Calculated properties

| Formula | Theory | Remark | Interfacial spacing d [Å] |
|---|---|---|---|
| CuAu(101) in contact with boron arsenide (110) | r2SCAN+rVV10 | - | 1.94 |
| Pd(111) on Bi2O3(−101) (bismite structure) | r2SCAN+rVV10 | - | 2.07 |
| titanium nitride (001) in contact with thorium dioxide (111) | r2SCAN+rVV10 | - | 2.22 |
| aluminum(111) in contact with tellurium dioxide (101) | r2SCAN+rVV10 | the interface didn't stay intact | -0.25 |
| vanadium(110) in contact with strontium hafnate (001) | r2SCAN+rVV10 | - | 1.39 |
| platinum(111) in contact with polar orthorhombic hafnia-type zirconia(100) | r2SCAN+rVV10 | - | 1.92 |
| palladium(111) in contact with calcium oxide (001) | r2SCAN+rVV10 | - | 2.54 |
| Zn(0001) on ZrO2(101) (tetragonal zirconia structure) | r2SCAN+rVV10 | - | 2.33 |